DFT results

B4MoTi [Immm, No. 71] by PBEsol → magnetic moment 0.00 μB/formula unit
CaNaO4V [Cmcm, No. 63] by r2SCAN → magnetic moment 0.00 μB/formula unit
AgFeF5 [P-1] by r2SCAN+U → magnetic moment 0.00 μB/formula unit
Ge5Pt4Zn3 [P-4m2, No. 115] by r2SCAN → magnetic moment 0.00 μB/formula unit